Calculated properties

* Rb2NpSi3O9 in P63/m: r2SCAN energy above hull 0.0 meV/atom, cohesive energy 6.06 eV/atom, density 4.45 g/cm³, formation energy with spin-orbit coupling -3.027 eV/atom
* Cs3BP2 in C2/c: r²SCAN+rVV10 energy above hull 0.0 meV/atom, cohesive energy 3.21 eV/atom, density 3.62 g/cm³; vs observed: Cs3BP2 (monoclinic): density 3.548 g/cm³ (single crystal, X-ray density)
* C$_{4}$H$_{17}$N$_{2}$O$_{12}$P$_{3}$Zn$_{2}$ in Pc, #7: r²SCAN+rVV10 energy above hull 43 meV/atom, cohesive energy 4.35 eV/atom, density 2.36 g/cm³
* C9H7NOS2 in P21/c: r²SCAN+rVV10 energy above hull 211 meV/atom, cohesive energy 5.05 eV/atom, density 1.60 g/cm³